Simulation summary

1. HfFeNiSi2 [I-4m2]: PBEsol+DMFT Sommerfeld parameter γ 10.960 mJ/(mol K²)
2. Sc6MnAs2, (10-10)-oriented slab, approximately 12 Å thick, indexed in the unit cell of the ordered structure: PBEsol+DMFT Sommerfeld parameter γ 17.442 mJ/(mol K²)
3. Ti2TaSn [Cmcm]: PBEsol+DMFT Sommerfeld parameter γ 10.040 mJ/(mol K²)
4. Ti2Cu3 [Cmcm], +3% shear strain between [001] and [100]: PBEsol+DMFT Sommerfeld parameter γ 29.830 mJ/(mol K²)
5. tetragonal CoNi2MgC [P4/mmm]: PBEsol+DMFT Sommerfeld parameter γ 11.220 mJ/(mol K²)
6. tetragonal MnFe2Ni [I4/mmm], +1% biaxial strain parallel to (001): PBEsol+DMFT Sommerfeld parameter γ 59.72 mJ/(mol K²)
7. tetragonal LaRhNiSnSb [P4/nmm], (100) surface plane, 4.4-Å-thick slab: PBEsol+DMFT Sommerfeld parameter γ 10.690 mJ/(mol K²)
8. tetragonal SrPdNiSb2 [P4/nmm], (100) surface plane, 6.8-Å-thick slab: PBEsol+DMFT Sommerfeld parameter γ 12.065 mJ/(mol K²)
9. orthorhombic TaV2Ge6 [C222], (001) surface plane, 19.8-Å-thick slab: PBEsol+DMFT Sommerfeld parameter γ 33.912 mJ/(mol K²)
10. orthorhombic Ir3Ru [Imm2]: PBEsol+DMFT Sommerfeld parameter γ 10.616 mJ/(mol K²)
11. MgTiGa2 [P4/mmm]: PBEsol+DMFT Sommerfeld parameter γ 4.332 mJ/(mol K²)
12. Ni3GeTe2, nanosheet: PBEsol+DMFT Sommerfeld parameter γ 9.132 mJ/(mol K²)
13. AlCo2Cu5 [C2/m]: PBEsol+DMFT Sommerfeld parameter γ 40.728 mJ/(mol K²)
14. Ti2VC3 [I4/mmm], (100) surface, 4.5 Å film: PBEsol+DMFT Sommerfeld parameter γ 7.050 mJ/(mol K²)
15. L12 trinickel aluminide (Ni3Al), +1.6% biaxial strain parallel to (001): PBEsol+DMFT Sommerfeld parameter γ 21.796 mJ/(mol K²) [observed: unstrained Ni3Al (Cu3Au type, Pm-3m): Sommerfeld coefficient 10.74 ×10⁻⁴ k_B/K per atom (zero field, fit with spin-fluctuation term, low-temperature heat capacity)]
16. trigonal Pt3Pd2Cu [P-3m1], at 3 gigapascals: PBEsol+DMFT Sommerfeld parameter γ 20.808 mJ/(mol K²)
17. tetragonal Ta3Mo2Fe [P4/mmm], (101) surface plane, 9.0-Å-thick slab: PBEsol+DMFT Sommerfeld parameter γ 16.740 mJ/(mol K²)
18. CrB-type VB [Cmcm]: PBEsol+DMFT Sommerfeld parameter γ 1.824 mJ/(mol K²)
19. rhombohedral LaPtNiAl [R3m]: PBEsol+DMFT Sommerfeld parameter γ 5.776 mJ/(mol K²)
20. cubic ScRuNiIn [F-43m]: PBEsol+DMFT Sommerfeld parameter γ 3.972 mJ/(mol K²)
21. cubic TaRuCu4 [F-43m]: PBEsol+DMFT Sommerfeld parameter γ 9.456 mJ/(mol K²)
22. orthorhombic Ni3Sb2 [Ibam]: PBEsol+DMFT Sommerfeld parameter γ 6.765 mJ/(mol K²)
23. hexagonal Ti3Ni2Au3 [P-62m]: PBEsol+DMFT Sommerfeld parameter γ 19.040 mJ/(mol K²)
24. cubic RhNiCuGa [F-43m], (110) surface plane, 4.1-Å-thick slab: PBEsol+DMFT Sommerfeld parameter γ 6.904 mJ/(mol K²)